First-principles data

r²SCAN predicts that orthorhombic Sn3VNb12 (Pmmm) has a shortest Nb–Nb bond length of 2.48 Å, a closest Nb–V contact distance of 2.85 Å and a closest Nb–Sn contact distance of 2.94 Å.
vdW-DF-C09 predicts that NiGe2 (C2/m) (+3% uniaxial strain along [100]) has an average DOS within approximately ±0.2 eV of the Fermi level of 0.350 states/eV per atom.
r²SCAN gives tetragonal Ga6PdY (P4/mmm) an unscreened free-carrier plasma energy ħω_p of 5.12 eV, a minimum unscreened plasma energy over polarizations of 3.68 eV, a lowest plasmon frequency of 14.31 eV, a negative of the ratio of the real to the imaginary part of the permittivity at 633 nm of 0.09, a solar energy absorption of an opaque layer of 34 % and a daylight transmission at 10 nm thickness of 17 %.
r2SCAN+rVV10 gives Tl2HgCl3F (Immm) a 3p-projected electron count per Cl site in the occupied bands of 5.5, a centre of gravity of the occupied Cl 3p states with respect to the top of the valence band of -2.09 eV, a 2p-projected electron count per F site in the occupied bands of 5.7 and a centre of gravity of the occupied F 2p states with respect to the top of the valence band of -2.87 eV.